DFT results

Q: What does PBEsol+D3(BJ) give for yuanjiangite (AuSn)?
A: The average DOS within approximately ±0.2 eV of the Fermi level is 0.320 states/eV per atom and the avg. Fermi velocity v_F is 11.59 10⁵ m/s.

Q: What does r2SCAN meta-GGA give for VOF2 (Fdd2)?
A: The maximum magnetic moment on an individual atom is 0.73 Bohr magnetons, the saturation magnetisation μ_0M_s is 0.18 T and the energy of the lowest non-ferromagnetic order relative to the ferromagnetic state is 2 meV per magnetic atom.

Task: estimate the DFT (PBEsol) result for K3AuO (Pm-3m).
Answer: frequency of the lowest Γ-point optical mode (negative values denote imaginary frequencies) 45.62 cm^-1

Task: estimate the r2SCAN meta-GGA result for Gd2AuON (P3m1).
Answer: heat of formation -2.01 eV/atom

Task: estimate the HSE06 hybrid DFT result for Cs2LaInCl6 (Fm-3m).
Answer: theoretical smallest direct gap 4.02 eV

Task: estimate the r2SCAN+U result for Cr2V3O6 (C2/m).
Answer: heat of formation -2.13 eV/atom

Q: What does r2SCAN+rVV10 give for Rb2ScGaCl6 (Fm-3m)?
A: The volume per atom is 29.4 Å3/atom.

Task: estimate the PBEsol+DMFT at 600 K with a fixed double counting result for Mn3Zn2 (I4/mmm) (double counting: fixed, kelvin: 600).
Answer: relative DMFT spectral weight of the magnetic ions at the poorer gap edge (taken as 0 for no gap or a gap set by a wide band) 0.0 %

Q: What does MACE-MPA-0 (machine-learned potential) give for MnHfSi (P6_3/mmc)?
A: The volume per atom is 15.4 Å3/atom.

Q: What does PBE+D3 give for an ultrathin sheet of 1T-SnSe2 (P-3m1) (2 layers)?
A: The energy of cleavage is 0.33 J m-2.

Q: What does r2SCAN meta-GGA give for AcMnPO (P4/nmm)?
A: The maximum magnetic moment on an individual atom is 3.81 Bohr magnetons, the saturation magnetisation μ_0M_s is 0.00 T and the energy of the lowest non-ferromagnetic order relative to the ferromagnetic state is -521.8 meV per magnetic atom.

Task: estimate the DFT-LDA result for Sn2GeSi (P-4m2) (+3.6% biaxial strain in the (001) plane, other dimensions held).
Answer: elastic strain energy 27.19 meV per atom and average of the two in-plane principal stresses (tension taken as positive) 4.193 GPa

Task: estimate the linear response in r2SCAN result for La2AcIn (P4/mmm).
Answer: EPC constant λ calculated with r2SCAN 2.36

Q: What does DFT (PBEsol) give for the (110) surface of rock-salt TiN (Fm-3m) (9.0 Å film) (remark: doubtful: it includes the strain energy of another functional's geometry)?
A: The surface energy σ is 2.91 J m-2.

Task: estimate the r2SCAN meta-GGA result for GdPt2Ge2 (P2_1/c).
Answer: net spin moment 0.00 μ_B/atom

Task: estimate the r2SCAN meta-GGA result for α-LiSiON.
Answer: ν of the strongest IR band within 770–1250 cm⁻¹ 834 cm^-1, fraction of the full-spectrum IR intensity in the strongest line between 770 and 1250 cm⁻¹ 24 %, integrated intensity of the strongest infrared band in the 770–1250 cm⁻¹ region 801 km/mol per formula unit and total IR intensity per unit volume between 770 and 1250 cm⁻¹ 55.13 km/mol per Å³

Task: estimate the DFT (PBE) result for La3MnBi5 (P6_3/mcm).
Answer: density 9.24 g/cc, energy above the convex hull of competing phases 88 meV per atom, cohesive energy 3.89 eV/atom and density of states at the Fermi level 0.50 per eV per atom

Task: estimate the r2SCAN meta-GGA result for AgHgSCl (P2_1/m).
Answer: heat of formation -0.41 eV/atom

Task: estimate the PBE0@PBE result for tetragonal SrC2.
Answer: theoretical E_gap 3.66 eV

Q: What does r2SCAN+rVV10 give for Cs2PdBr4 (P4/mmm)?
A: The density is 4.03 g/cc, the energy above the convex hull of competing phases is 21 meV per atom and the cohesive energy is 3.07 eV/atom.

Q: What does r2SCAN+rVV10 give for Na2TeO3 (P2_1/c)?
A: The conduction-band density of states effective mass is 1.83 m0, the lightest principal electron mass is 0.78 m0, the largest principal value of the conduction-band effective mass tensor is 1.81 m0, the splitting between the lowest and next conduction bands at the conduction band minimum is 0.08 eV, the hole density-of-states effective mass is 1.72 m0 and the minimum eigenvalue of the hole effective-mass tensor is 0.86 m0.

Task: estimate the DFT-LDA result for an ultrathin sheet of TaS2 (two layers, parallel, S over Ta).
Answer: vacuum work function 5.17 eV

Task: estimate the r2SCAN meta-GGA result for the (001) surface of Ca7Ag4Si4 (Imm2).
Answer: surface energy σ 0.56 J m-2

Q: What does DFT (PBEsol) give for NaInO2 (R-3m)?
A: The average electron effective mass is 0.27 m0.

Q: What does r2SCAN meta-GGA give for Co2Si3 (P-3m1)?
A: The net spin moment is 0.00 μ_B/atom.

Q: What does HSE06 hybrid DFT give for MgGa2Se4 (I-4)?
A: The net spin moment is 0.00 μ_B/atom.

Q: What does r2SCAN+rVV10 give for Zn2Te3O8 (C2/c)?
A: The density is 5.69 g/cc, the energy above the convex hull of competing phases is -13 meV per atom and the cohesive energy is 3.92 eV/atom.

Q: What does r2SCAN meta-GGA give for NaSnCl3 (R3c)?
A: The net spin moment is 0.00 μ_B/atom.

Q: What does DFT (PBEsol) give for Zn4SO3 (P-43m)?
A: The volume per atom is 13.4 Å3/atom.

Task: estimate the r2SCAN meta-GGA result for cubic double perovskite Ba2DyMoO6.
Answer: volume per atom 14.8 Å3/atom

Task: estimate the HSE06@PBE result for AlBN2 (P-4m2).
Answer: theoretical E_gap 3.89 eV

Task: estimate the r2SCAN meta-GGA result for LaFeSiO5 (C2/c).
Answer: density 5.18 g/cc, energy above the convex hull of competing phases 31 meV per atom and cohesive energy 6.33 eV/atom